First-principles data

[HSE06] hexagonal La2O3, substitutional Ge on the La site next to substitutional Y on the La site (GeLa–YLa) (remark: shallow levels aren't counted): most positive stable net charge = 1 e
[HSE06] wurtzite AlN [P63mc], Ge on Al's site next to Zr on Al's site (remark: shallow levels aren't counted): most positive stable net charge = 2 e
[HSE06] C [Fd-3m], Al on C's site next to N on C's site (remark: shallow levels aren't counted): most positive stable net charge = 1 e, q_min (most negative stable charge) = -2 e
[HSE06] HfZrO4 [Pc], La on Zr's site next to Y on Hf's site, an ordered alloy (remark: the host may rearrange around La_Zr–Y_Hf(+2); shallow levels aren't counted): most positive stable net charge = 2 e
[HSE06] bixbyite In2O3 [Ia-3, no. 206], substitutional Ga on the In site next to substitutional Si on the In site (GaIn–SiIn) (remark: shallow levels aren't counted): most positive stable net charge = 2 e, q_min (most negative stable charge) = 1 e
[HSE06] cubic Sc2O3, substitutional Mg on the Sc site next to substitutional Zr on the Sc site (MgSc–ZrSc) (remark: shallow levels aren't counted): most positive stable net charge = 1 e, q_min (most negative stable charge) = -2 e
[HSE06] wurtzite ZnO [P63mc], N on O's site next to interstitial Zn (remark: shallow levels aren't counted): most positive stable net charge = 2 e, q_min (most negative stable charge) = 1 e
[HSE06] Si, Au substitutional next to a Ge substitutional (AuSi–GeSi) (remark: shallow levels aren't counted): most positive stable net charge = 1 e, q_min (most negative stable charge) = -1 e